| Formula | Symmetry | Theory | Remark | Result |
|---|---|---|---|---|
| RhCu2In | P4/mmm | HSE | - | volume of the unit cell (4 atoms) 57.61 Å³; volume per atom 14.40 Å³ |
| Ta₂RuCu | I4/mmm | AM05 | - | volume of the unit cell (Z = 2) 119.2 Å³ |
| MgGa₂Al₂ | I4/mmm | r2SCAN+SOC | - | volume of the unit cell (10 atoms) 185.8 Å³ |
| Ge₆SnSe₈ | R3̄ | rVV10 | - | volume of the unit cell (hexagonal axes, 45 atoms) 1207 Å³ |
| C₁₆H₈F₄I₂N₂O₂ | P1̄ | r2SCAN+D4 | - | volume of the unit cell 430.8 Å³; number of formula units Z 1 |
| KTlH₂F₄ | I422 | r2SCAN+SOC | - | volume of the unit cell (Z = 2) 230.5 Å³; volume per atom 14.40 Å³ |
| Hf₄Ru₇As₆ | P2₁/m | r²SCAN | - | volume of the unit cell (34 atoms) 561.7 Å³; volume per atom 16.52 Å³ |
| CuGaSn₂O₆ | R3 | GGA-PBEsol | - | volume of the unit cell (hexagonal axes) 341.1 Å³; number of atoms in the cell 30 |
| Mg₂HgZnO₄ | Amm2 | r²SCAN | - | volume of the unit cell (16 atoms) 219.3 Å³ |
| Rh2WO6 | P-31m | r2SCANh | - | volume of the unit cell 92.88 Å³; number of atoms in the cell 9; volume per atom 10.32 Å³ |
| SrIrIO₆ | P312 | r²SCAN | - | volume of the unit cell (Z = 1) 128.7 Å³ |
| Ni₂AuCu | C2/m | HISS | doubtful | volume of the unit cell 108.5 Å³; number of atoms in the cell 8 |
| CaMg₂Sb₂ | P3̄m1 | PET-MAD-S 1.6 (machine-learned potential) | - | volume of the unit cell 142.1 Å³; number of formula units Z 1 |
| AlSi | P-1 | r²SCAN | - | volume of the unit cell (Z = 2) 79.92 Å³; volume per atom 19.98 Å³ |
| GeSi₄ | I4̄m2 | HISS | - | volume of the unit cell (20 atoms) 407.1 Å³; volume per atom 20.35 Å³ |
| hexagonal Laves phase Mn2Co3Ge | P63/mmc | HSE12s | - | volume of the unit cell (12 atoms) 178.2 Å³ |
| InGeI₂Br | Cm | HISS | - | volume of the unit cell (Z = 4) 748.1 Å³; volume per atom 37.40 Å³ |
| CsFe2F7 | P4/mmm | GGA-PBE | - | volume of the unit cell (Z = 1) 164.8 Å³ |
| Ca2Pd3Ga | R-3m | DFT-LDA | - | volume of the unit cell (hexagonal axes, 18 atoms) 318.2 Å³; volume per atom 17.68 Å³ |
| SrMnPbBi | I4/mmm | MACE-MPA-0 (machine-learned potential) | not the ground state | volume of the unit cell (16 atoms) 481.8 Å³; volume per atom 30.11 Å³ |
| spinel CuAl₅S₈ | - | r²SCAN | - | volume of the unit cell (Z = 4) 984.1 Å³ |
| BaCu₅Sb₃ | Cmcm | r²SCAN | - | volume of the unit cell (Z = 4) 730.8 Å³ |
| MnV₂O₆ (manganese(II) metavanadate) | C2/c | PBE+U | - | volume of the unit cell (Z = 4) 538.9 Å³ |
| LuPt₃ | P6₃/mmc | GGA-PBE | - | volume of the unit cell (Z = 4) 273.9 Å³ |
| TaSe2 | R-3m | HSE06+D3(BJ) | - | volume of the unit cell (hexagonal axes) 367.8 Å³; number of formula units Z 6; volume per atom 20.43 Å³ |
| YPt₂Ni₃ | P6/mmm | HSE | - | volume of the unit cell (6 atoms) 95.09 Å³ |
| W₂O₄(P₂O₇) | Pnma | r2SCAN+rVV10 | - | volume of the unit cell 834.6 Å³; number of formula units Z 4 |
| Li₂MgPbSe₃S | P1 | optB88-vdW | - | volume of the unit cell 210.1 Å³; number of formula units Z 1; volume per atom 26.26 Å³ |
| BaRh₃O₆ | C2/m | r2SCAN+rVV10 | - | volume of the unit cell (20 atoms) 292.4 Å³ |
| Li₂OsNbO₆ | Pc | r²SCAN | - | volume of the unit cell 203.6 Å³; number of formula units Z 2; volume per atom 10.18 Å³ |
| CaMgGa₃ | I4̄m2 | MS2 | - | volume of the unit cell 205.0 Å³; number of formula units Z 2 |
| AlF₃ (aluminium trifluoride) | R3̄ | r²SCAN | - | volume of the unit cell (hexagonal axes, Z = 12) 553.0 Å³ |